Simulation summary

When tetragonal Na3Pb5 (No. 98) is calculated with DFT (r2SCAN), the unit cell volume is 920.0 Å³ and the number of formula units Z is 4.
When orthorhombic Ti3NbN5 (No. 63) is calculated with DFT-PBEsol, the unit cell volume (36 atoms) is 369.0 Å³ and the volume per atom is 10.25 Å³.
We ran PET-MAD-S 1.6 (machine-learned potential) on tetragonal Ag8Cd (No. 139) and found that its unit cell volume (18 atoms) is 318.7 Å³.
We ran r2SCAN+U+rVV10 on triclinic RbCuAuBr6 (No. 1) and found that its unit cell volume (Z = 1) is 283.0 Å³.
When hexagonal LiZnC12 (No. 191) is calculated with DFT (r2SCAN) (remark: doubtful: it relaxed to a cell whose proportions differ from the given one's by over 8%), the unit cell volume (Z = 1) is 167.3 Å³.
When tetragonal Ba5Hf4S13 (No. 139) is calculated with r2SCAN+rVV10, the unit cell volume (44 atoms) is 1119 Å³.
We ran DFT-PBEsol on tetragonal Sr2ZrSnO6 (No. 83) and found that its unit cell volume is 135.5 Å³ and its number of atoms in the cell is 10.
We ran DFT-PBE on tetragonal BaAu2S2 (No. 139) and found that its unit cell volume is 230.5 Å³ and its number of atoms in the cell is 10.
We ran DFT-PBEsol on trigonal Al2InGa3As6 (No. 157) and found that its unit cell volume (Z = 1) is 282.5 Å³.
When Ti2AlC MAX phase (No. 194) is calculated with PET-OMAD-S (machine-learned potential), the unit cell volume is 108.9 Å³, the number of formula units Z is 2 and the volume per atom is 13.61 Å³.
When hexagonal PtTe (No. 194) is calculated with DFT (r2SCAN), the unit cell volume is 87.63 Å³ and the number of formula units Z is 2.
When orthorhombic Ni2CuSn (No. 47) is calculated with DFT-PBEsol, the unit cell volume is 205.3 Å³ and the number of formula units Z is 4.